DFT results

LiCoC4O4 (P-43m) by r²SCAN → occupation n_3d per Co atom 7.7, occupied Co 3d band center relative to the valence band maximum -1.65 eV, occupation n_2p per C atom 2.2, occupied C 2p band center relative to the valence band maximum -5.21 eV, occupation n_2p per O atom 4.6, occupied O 2p band center relative to the valence band maximum -6.35 eV
ScHf2Co2 (P4/mbm) by r²SCAN → occupation n_3d per Sc atom 1.8, centre of gravity of the occupied Sc 3d states with respect to the Fermi energy -1.65 eV, occupation n_5d per Hf atom 3.2, centre of gravity of the occupied Hf 5d states with respect to the Fermi energy -2.10 eV, occupation n_3d per Co atom 7.9, centre of gravity of the occupied Co 3d states with respect to the Fermi energy -2.02 eV
Yb2ScSbO6 (P21/c) by r²SCAN → occupation n_5d per Yb atom 0.9, centre of gravity of the occupied Yb 5d states with respect to the Fermi energy -6.56 eV, occupation n_4f per Yb atom 13.8, occupation n_3d per Sc atom 1.3, centre of gravity of the occupied Sc 3d states with respect to the Fermi energy -6.27 eV
Ca3InAl (Cmcm) by r²SCAN → occupation n_5s per In atom 1.6, centre of gravity of the occupied In 5s states with respect to the Fermi energy -5.37 eV, occupation n_5p per In atom 3.0, centre of gravity of the occupied In 5p states with respect to the Fermi energy -1.57 eV, occupation n_3p per Al atom 2.8, centre of gravity of the occupied Al 3p states with respect to the Fermi energy -1.48 eV
Sr$_2$Pd$_3$Ga$_4$Ge (P-4m2, no. 115) by r²SCAN → occupation n_4s per Ge atom 1.4, centre of gravity of the occupied Ge 4s states with respect to the Fermi energy -8.53 eV, occupation n_4p per Ge atom 2.9, centre of gravity of the occupied Ge 4p states with respect to the Fermi energy -3.47 eV
Cs$_2$Rb$_2$BeAs$_2$ (R-3m, no. 166) by r²SCAN+rVV10 → occupation n_4p per As atom 4.4, occupied As 4p band center relative to the valence band maximum -0.91 eV
CeUSbN2 (I4mm) by r²SCAN → occupation n_2p per N atom 3.6, centre of gravity of the occupied N 2p states with respect to the Fermi energy -3.61 eV
Sr$_3$AsP$_2$ (P-62m, no. 189) by r²SCAN+rVV10 → occupation n_4s per As atom 1.7, occupied As 4s band center relative to the valence band maximum -10.11 eV, occupation n_4p per As atom 4.4, occupied As 4p band center relative to the valence band maximum -1.99 eV, occupation n_3p per P atom 4.5, occupied P 3p band center relative to the valence band maximum -2.09 eV
Y$_6$SnAs$_2$Se$_3$ (C2/m, no. 12) by r²SCAN+rVV10 → occupation n_4d per Y atom 2.0, occupation n_5s per Sn atom 1.3, centre of gravity of the occupied Sn 5s states with respect to the Fermi energy -7.57 eV, occupation n_5p per Sn atom 3.2, centre of gravity of the occupied Sn 5p states with respect to the Fermi energy -1.84 eV, occupation n_4s per As atom 1.5
Ba$_2$CuWO$_6$ (I4/mmm, no. 139) by r²SCAN → occupation n_2p per O atom 5.1, occupied O 2p band center relative to the valence band maximum -2.64 eV
Ba$_2$Pt$_4$SnSb$_3$ (P-4m2, no. 115) by r²SCAN → occupation n_5p per Ba atom 6.0, centre of gravity of the occupied Ba 5p states with respect to the Fermi energy -13.45 eV, occupation n_5d per Pt atom 9.2, centre of gravity of the occupied Pt 5d states with respect to the Fermi energy -3.37 eV, occupation n_5s per Sn atom 1.6, centre of gravity of the occupied Sn 5s states with respect to the Fermi energy -7.44 eV
MgNiAs (Pnma) by r²SCAN → occupation n_3d per Ni atom 9.0, centre of gravity of the occupied Ni 3d states with respect to the Fermi energy -2.08 eV, occupation n_4s per As atom 1.7, centre of gravity of the occupied As 4s states with respect to the Fermi energy -12.20 eV, occupation n_4p per As atom 4.4, centre of gravity of the occupied As 4p states with respect to the Fermi energy -4.45 eV
Mg$_6$AgAu$_5$ (Cmmm, no. 65) by r²SCAN → occupation n_4d per Ag atom 9.9, centre of gravity of the occupied Ag 4d states with respect to the Fermi energy -5.41 eV, occupation n_5d per Au atom 9.8, centre of gravity of the occupied Au 5d states with respect to the Fermi energy -5.08 eV
Cs2Zn3SiAs4 (C222) by r²SCAN+rVV10 → occupation n_5p per Cs atom 6.0, occupied Cs 5p band center relative to the valence band maximum -9.23 eV, occupation n_3d per Zn atom 10, occupied Zn 3d band center relative to the valence band maximum -7.21 eV, occupation n_3p per Si atom 2.5, occupation n_4s per As atom 1.8
Mn5Fe(PO4)6 (P1) by r²SCAN+U → occupation n_3d per Mn atom 4.9, occupied Mn 3d band center relative to the valence band maximum -3.62 eV, occupation n_3d per Fe atom 5.6, occupied Fe 3d band center relative to the valence band maximum -6.38 eV, occupation n_3p per P atom 1.0, occupied P 3p band center relative to the valence band maximum -5.96 eV
C20H20I2N8 (P-1) by r²SCAN+rVV10 → occupation n_5p per I atom 4.7, occupied I 5p band center relative to the valence band maximum -2.62 eV
LaMg4Ag2 (Cmmm) by r²SCAN → occupation n_5d per La atom 2.4, centre of gravity of the occupied La 5d states with respect to the Fermi energy -1.63 eV, occupation n_4f per La atom 0.1, centre of gravity of the occupied La 4f states with respect to the Fermi energy -1.33 eV, occupation n_4d per Ag atom 9.8, centre of gravity of the occupied Ag 4d states with respect to the Fermi energy -5.24 eV
HfCrIn$_5$ (P4/mmm, no. 123) by r²SCAN → occupation n_5d per Hf atom 3.2, centre of gravity of the occupied Hf 5d states with respect to the Fermi energy -2.43 eV, occupation n_3d per Cr atom 5.1, centre of gravity of the occupied Cr 3d states with respect to the Fermi energy -2.10 eV, occupation n_5s per In atom 1.1, centre of gravity of the occupied In 5s states with respect to the Fermi energy -6.00 eV
La$_2$Au$_3$Ga$_5$ (Ibam, no. 72) by r²SCAN → occupation n_5d per La atom 2.1, centre of gravity of the occupied La 5d states with respect to the Fermi energy -2.41 eV, occupation n_4f per La atom 0.2, centre of gravity of the occupied La 4f states with respect to the Fermi energy -1.83 eV, occupation n_5d per Au atom 9.5, centre of gravity of the occupied Au 5d states with respect to the Fermi energy -5.26 eV
NiIn2 (Fddd) by r²SCAN → occupation n_3d per Ni atom 8.9, centre of gravity of the occupied Ni 3d states with respect to the Fermi energy -1.89 eV, occupation n_5s per In atom 1.2, centre of gravity of the occupied In 5s states with respect to the Fermi energy -5.50 eV, occupation n_5p per In atom 2.1, centre of gravity of the occupied In 5p states with respect to the Fermi energy -3.85 eV
ZrTi$_2$W (P4/mmm, no. 123) by r²SCAN → occupation n_4d per Zr atom 3.2, centre of gravity of the occupied Zr 4d states with respect to the Fermi energy -1.32 eV, occupation n_3d per Ti atom 2.9, centre of gravity of the occupied Ti 3d states with respect to the Fermi energy -1.40 eV, occupation n_5d per W atom 5.2, centre of gravity of the occupied W 5d states with respect to the Fermi energy -1.86 eV
Rb$_4$PbO$_4$ (P-1, no. 2) by r²SCAN → occupation n_4p per Rb atom 6.0, occupied Rb 4p band center relative to the valence band maximum -9.73 eV, occupation n_6s per Pb atom 1.2, occupied Pb 6s band center relative to the valence band maximum -6.90 eV, occupation n_6p per Pb atom 1.1, occupied Pb 6p band center relative to the valence band maximum -1.82 eV
CrMnAs$_2$ (Pmma, no. 51) by r²SCAN → occupation n_3d per Cr atom 4.9, centre of gravity of the occupied Cr 3d states with respect to the Fermi energy -2.23 eV, occupation n_3d per Mn atom 5.5, centre of gravity of the occupied Mn 3d states with respect to the Fermi energy -3.52 eV, occupation n_4s per As atom 1.7, centre of gravity of the occupied As 4s states with respect to the Fermi energy -11.40 eV
Hf$_7$Co$_2$As$_2$ (Imm2, no. 44) by r²SCAN → occupation n_4p per As atom 3.8, centre of gravity of the occupied As 4p states with respect to the Fermi energy -3.87 eV